DFT results

platinum disulphide (space group R-3m, #166), arsenic replacing sulfur by r2SCAN+rVV10 with HSE06 band edges -> relaxation energy for electron capture in charge state 0 0.07 eV, PL FWHM (300 K, electron capture, initial charge 0) 0.15 eV